Simulation summary

Crystal; Space group; Method; R2SCAN gap without the coupling [eV]
RbMnO4; #62; r2SCAN; 2.28
RbK2OBr; #123; r2SCAN; 1.10
Li2CuSb; #216; r2SCAN; 0.76
Fr2TlSbI6; Fm-3m; r2SCAN; 0.83
Cs2RbInAs2; #72; r2SCAN; 0.98
Tl3ScSb2S6; C2/m; r2SCAN; 0.95
BaHgSbH; #156; r2SCAN; 0.25
C14H11CrNO2; #2; r2SCAN; 2.00
MgAl2Se4; #111; r2SCAN; 2.74
C24H28B2N16O2Sr; #2; r2SCAN; 4.66
KAl(CO3)2; #148; r2SCAN; 5.46
NaMg2(SeO3)2(OH); #62; r2SCAN; 5.07
Fr3BeH5; I4/mcm; r2SCAN; 2.88
CsK2Au3Bi2; #166; r2SCAN; 1.02
CePa2O7; #166; r2SCAN; 1.65
K2PdH6; Fm-3m; r2SCAN; 3.74